{"formula": "CdAl4P4Te", "sg": "R3m", "xc": "MACE-MPA-0 (machine-learned potential)", "formation energy [eV per atom]": -0.50}
{"formula": "Sc12Ni6Zn", "sg": "Im-3", "xc": "r2SCAN", "elastic constant (C11) [GPa]": 122, "elastic constant (C12) [GPa]": 57.6, "elastic constant (C44) [GPa]": 31.2}
{"formula": "HfTi2IrAu2Al3", "sg": "Amm2", "xc": "r2SCAN", "states at the Fermi level [per eV per atom]": 0.53}
{"formula": "vanadium(III) nitride (VN)", "sg": "I4_1md", "case": "CB electrons", "xc": "HSE06+SOC", "Seebeck coefficient at 300 K (doping 1e+18 per cm³) [μV/K]": -582, "Seebeck coefficient at 300 K (doping 1e+19 per cm³) [μV/K]": -389, "Seebeck coefficient at 300 K (doping 1e+20 per cm³) [μV/K]": -203, "Seebeck coefficient at 300 K (doping 1e+21 per cm³) [μV/K]": -78}
{"formula": "Cu2MgGeSe4", "sg": "Pmn2_1", "xc": "r2SCAN", "density [g/cm³]": 4.95, "energy above competing phases [meV/atom]": 20, "cohesive energy [eV/atom]": 3.51}
{"formula": "K2CeTbTe4", "sg": "P2/m", "xc": "r²SCAN+rVV10", "remark": "4f levels left out", "energy above hull [meV/atom]": 3, "density [g/cm³]": 5.07, "net moment without the 4f moments of Tb [μB per formula unit]": 0.00, "formation energy with spin-orbit coupling [eV/atom]": -1.647}
{"formula": "NiPd2Pt", "sg": "P4mm", "xc": "r2SCAN", "formation energy [eV per atom]": -0.07}
{"formula": "HfAgZn", "sg": "P4/nmm", "xc": "r2SCAN", "formation energy [eV per atom]": -0.10}
{"formula": "Pd6Ag3Te", "sg": "C2/m", "case": "temperature: 300", "xc": "r2SCAN", "share of the heat-carrying phonons' scattering that is by four-phonon collisions at 300 K by the Boltzmann equation in r2SCAN [%]": 16.1, "free path beyond which half of the heat is carried at 300 K by the Boltzmann equation in r2SCAN [nm]": 2.2}
{"formula": "DyRh2Si2", "sg": "I4/mmm", "xc": "r2SCAN", "superconducting temperature at other mu star without 4f moments (0.10) [K]": 0.28, "superconducting temperature at other mu star without 4f moments (0.16) [K]": 0.00}
{"formula": "NbRhCu4", "sg": "F-43m", "xc": "HSE06", "calculated band gap [eV]": 0.00}
{"formula": "SrRu2Sb2", "sg": "I4/mmm", "xc": "r2SCAN", "volume [Å³ per atom]": 22.7}
{"formula": "glassy Ge46In16Se38", "xc": "r²SCAN+rVV10", "remark": "a learned potential made the glass; this method failed its lab check; its conductivities tend to be low", "Allen-Feldman thermal conductivity at 300 K [W/(m K)]": 0.235, "thermal diffusivity at 300 K [mm²/s]": 0.153}
{"formula": "Ta2WMo", "sg": "Fm-3m", "xc": "r2SCAN", "states at the Fermi level [per eV per atom]": 0.72}
{"formula": "amorphous Ge23Sb18Si18Se41", "xc": "r²SCAN+rVV10", "remark": "a learned potential made the glass; this method failed its lab check; its conductivities tend to be low", "Allen-Feldman thermal conductivity (100 K) [W/(m K)]": 0.142, "Allen-Feldman thermal conductivity (150 K) [W/(m K)]": 0.151, "Allen-Feldman thermal conductivity (200 K) [W/(m K)]": 0.155, "Allen-Feldman thermal conductivity (250 K) [W/(m K)]": 0.157, "Allen-Feldman thermal conductivity (400 K) [W/(m K)]": 0.160, "Allen-Feldman thermal conductivity (500 K) [W/(m K)]": 0.161}
{"formula": "ScHf2Pt9", "sg": "P4/mmm", "xc": "r2SCAN", "mean Bader basin volume (Sc) [Å³]": 9.2, "mean Bader basin volume (Hf) [Å³]": 11.3, "mean Bader basin volume (Pt) [Å³]": 17.7}
{"formula": "BaTiO3", "sg": "R-3", "xc": "r²SCAN+SOC", "calculated band gap [eV]": 3.98, "measured": "BaTiO3 (tetragonal, P4mm): band gap = 3.3 eV"}
{"formula": "BaGa2Te4", "sg": "Cccm", "case": "CB electrons", "xc": "r²SCAN+SOC", "remark": "The undoped crystal's own electrons and holes change the coefficient by 10 μV/K or more up to 10¹⁸ per cm³ at 900 K, and the second set's often at heavier doping and lower temperature too. Those values hang on the gap, and on giving electrons and holes the same relaxation time. r2SCAN usually makes a gap too narrow. HSE06 gives these bands a gap of 0.95 eV", "Seebeck coefficient at 600 K (doping 1e+18 per cm³) [μV/K]": -405, "Seebeck coefficient at 600 K (doping 1e+19 per cm³) [μV/K]": -218, "Seebeck coefficient at 600 K (doping 1e+20 per cm³) [μV/K]": -76}
{"formula": "PaI2Br", "sg": "Imm2", "xc": "HSE06", "calculated band gap [eV]": 1.14}
{"formula": "CsTaS3", "sg": "P6_3mc", "xc": "r²SCAN+rVV10", "energy above hull [meV/atom]": 13, "cohesive energy [eV/atom]": 5.03, "density [g/cm³]": 4.95, "formation energy with spin-orbit coupling [eV/atom]": -1.360}
{"formula": "cubic BAs", "sg": "F-43m", "case": "C on As's site next to Si on B's site", "xc": "HSE06", "binding energy (positive if they attract) (Fermi level at the valence band's top) [eV]": 1.61, "binding energy (positive if they attract) (Fermi level at mid-gap) [eV]": 1.61, "binding energy (positive if they attract) (Fermi level at the conduction band's bottom) [eV]": 1.61, "binding energy (positive if they attract) (between neutral defects) [eV]": 3.44}
{"formula": "La5MgAl3", "sg": "P6_3/mcm", "xc": "r2SCAN", "nearest neighbours (La–Al) [Å]": 3.14, "nearest neighbours (La–La) [Å]": 3.41, "nearest neighbours (Mg–Mg) [Å]": 3.41}
{"formula": "Hf5Sb", "sg": "C2/m", "xc": "r2SCAN", "nearest neighbours (Hf–Hf) [Å]": 3.03, "nearest neighbours (Hf–Sb) [Å]": 3.10}
{"formula": "Hf3Pd2Al4", "sg": "C2/m", "xc": "r2SCAN", "plasma frequency [eV]": 3.21, "rms Fermi velocity [×10⁵ m/s]": 3.49, "resistivity times mean free path [×10⁻¹⁶ Ω m²]": 17.8, "lowest plasma frequency [eV]": 2.82, "highest plasma frequency [eV]": 3.80, "resistivity times mean free path along best axis [×10⁻¹⁶ Ω m²]": 12.9}